compound; symmetry; theory; remark; result
KAgS; Pnma; r2SCAN+rVV10; -; "unit cell volume 365.6 Å³; number of atoms in the cell 12"
monoclinic Na2ScMnO4; #10; MACE-MPA-0 (machine-learned potential); -; unit cell volume (8 atoms) 93.15 Å³
monoclinic In6Se3Te2S; #8; r2SCAN+D4; -; "volume of the conventional unit cell 759.3 Å³; number of atoms in the cell 24"
monoclinic CsUNbO6; #14; r2SCAN; -; "volume of the unit cell 685.1 Å³; number of formula units Z 4"
hexagonal CoB2; #194; r2SCAN+SOC; -; "unit cell volume (6 atoms) 45.87 Å³; volume per atom 7.645 Å³"
NaCl-type YSe; -; r2SCAN; -; "cell volume V (Z = 4) 190.9 Å³; volume per atom 23.87 Å³"
rhombohedral CsCd(NO2)3; #146; r2SCAN; -; cell volume V (hexagonal axes, Z = 3) 486.4 Å³
tetragonal Sc2MgPd4In; #123; r2SCAN; -; volume of the unit cell (Z = 1) 137.1 Å³
C14 TiCr2; -; rev-vdW-DF2; -; unit cell volume (12 atoms) 158.3 Å³
tetragonal Na2MgSiSe4; #121; LDA+SOC; -; "conventional cell volume 346.1 Å³; number of atoms in the cell 16; volume per atom 21.63 Å³"
orthorhombic LuTaO4; #63; PBEsol; -; "unit cell volume 371.5 Å³; number of formula units Z 4"
orthorhombic CaAgAsO4; #63; r2SCAN; -; "volume of the unit cell 388.1 Å³; number of atoms in the cell 28"
rhombohedral HgCd3ZnTe5; #160; PET-OMat-S (machine-learned potential); -; "unit cell volume (hexagonal axes) 1053 Å³; number of formula units Z 3"
tetragonal Y3Cd2Ag; #123; r2SCAN; -; "unit-cell volume 152.0 Å³; number of formula units Z 1"
PdSe2; Pbca; optB88-vdW; doubtful: the cell's symmetry or starting geometry may have kept it from a lower structure; volume of the unit cell (Z = 4) 252.4 Å³
K2BaGeO4; I-4; AM05; -; "conventional cell volume 325.8 Å³; number of formula units Z 2"